DFT results

compound	symmetry	method	result
AlBr₆Sc	Fm3̄m, no. 225	r²SCAN	conventional cell volume 1084 Å³; number of formula units Z 4; volume per atom 33.89 Å³
La₄Mg₃Sn₄Zn	C2/m, no. 12	PET-OMat-S (machine-learned potential)	conventional cell volume (24 atoms) 682.5 Å³
AgRhSnZr	F4̄3m, no. 216	MS1	conventional cell volume 287.1 Å³; number of formula units Z 4
AcGe	Cmcm, no. 63	r²SCAN	conventional cell volume (Z = 4) 241.9 Å³; volume per atom 30.24 Å³
Pt2Ni2CoRu3	I4mm	GGA-PBEsol	conventional cell volume (16 atoms) 203.1 Å³; volume per atom 12.69 Å³
SnRuS	Pmn21	r²SCAN	conventional cell volume (6 atoms) 108.6 Å³
C₅H₅ClN₂	P2₁/c, no. 14	r2SCAN+rVV10	conventional cell volume (Z = 4) 516.4 Å³
Zr4Co2In5	P2/m	r²SCAN	conventional cell volume 223.3 Å³; number of atoms in the cell 11
Ta3Pt	Pm-3n	HISS	conventional cell volume 136.8 Å³; number of formula units Z 2
CuHf₂N	Cmcm, no. 63	r²SCAN	conventional cell volume (16 atoms) 229.9 Å³
As₂Ni₄Zr	P4₂/mnm, no. 136	r²SCAN	conventional cell volume 184.1 Å³; number of atoms in the cell 14; volume per atom 13.15 Å³
AlGePd₂	C222, no. 21	SevenNet-l3i5 (machine-learned potential)	conventional cell volume 125.8 Å³; number of atoms in the cell 8
MgS	P3m1	PET-OMat-S (machine-learned potential)	conventional cell volume (Z = 8) 369.5 Å³; volume per atom 23.09 Å³
NiPd	R-3m	PET-OMat-S (machine-learned potential)	conventional cell volume (hexagonal axes) 158.8 Å³; number of atoms in the cell 12
Cd₂Se₃Zn	I4̄m2, no. 119	GGA-PBEsol	conventional cell volume (12 atoms) 313.4 Å³
Au₂Ca₄P₄PdPt	Imm2, no. 44	r²SCAN	conventional cell volume 489.3 Å³; number of atoms in the cell 24; volume per atom 20.39 Å³
K2AlInSb2	Cm	LAK	conventional cell volume 431.1 Å³; number of atoms in the cell 12
Ge5C3	P-43m	PW91	conventional cell volume 120.9 Å³; number of atoms in the cell 8
La2Sc4Ge3O2	I4/mmm	r2SCAN+rVV10	conventional cell volume (Z = 2) 440.1 Å³; volume per atom 20.00 Å³
AlTi₃V₂	Cmmm, no. 65	r2SCAN+D3(BJ)	conventional cell volume (12 atoms) 181.3 Å³
AuGeLu	P6₃mc, no. 186	SevenNet-0 (machine-learned potential)	conventional cell volume (Z = 2) 122.3 Å³
ordered Mg₀.₅Zn₀.₅O	P3m1, no. 156	PBE+D3	conventional cell volume (4 atoms) 48.33 Å³; volume per atom 12.08 Å³
titanium trialuminide (TiAl₃)	P4/mmm, no. 123	LDA	conventional cell volume 62.19 Å³; number of formula units Z 1; volume per atom 15.55 Å³
B₄DyMo	Pbam, no. 55	r²SCAN	conventional cell volume (Z = 4) 253.0 Å³
strontium trisulfide (SrS₃)	Pc, no. 7	r²SCAN	conventional cell volume (8 atoms) 201.5 Å³; volume per atom 25.19 Å³
RhSb	P63/mmc	r²SCAN	conventional cell volume 76.64 Å³; number of atoms in the cell 4
BiO₂Rb	C2/c, no. 15	HSE06	conventional cell volume (Z = 4) 353.1 Å³
SrMgCu2Ga2	P-3m1	GGA-PBEsol	conventional cell volume 114.6 Å³; number of formula units Z 1
IrKS₂	R3m, no. 160	SevenNet-l3i5 (machine-learned potential)	conventional cell volume (hexagonal axes) 249.0 Å³; number of atoms in the cell 12
HfS₄Sn	P3̄m1, no. 164	PET-OMat-S+D3(BJ) (machine-learned potential)	conventional cell volume 530.2 Å³; number of atoms in the cell 24
BaSrTi2O6	Cm	GGA-PBEsol	conventional cell volume (20 atoms) 246.1 Å³; volume per atom 12.30 Å³
Pt₅Sr	P6/mmm, no. 191	r²SCAN	conventional cell volume 112.1 Å³; number of atoms in the cell 6